Compound, Space group, System, Functional, Result
ordered Cs0.5K0.5EuI3, Amm2, recoil-free γ-ray resonance absorption by europium-151, r2SCAN+rVV10, Eu Mössbauer isomer shift with respect to EuF3 -13.4 mm/s; electric quadrupole interaction parameter eQV_zz for europium 2.30 mm/s; europium electric field gradient (Vzz) 1.83 ×10²¹ V/m²; EFG asymmetry parameter η at the Eu site 0.66
Eu(SO4)F, Pnma, recoil-free γ-ray resonance absorption by europium-151, r2SCAN meta-GGA, Eu Mössbauer isomer shift with respect to EuF3 1.3 mm/s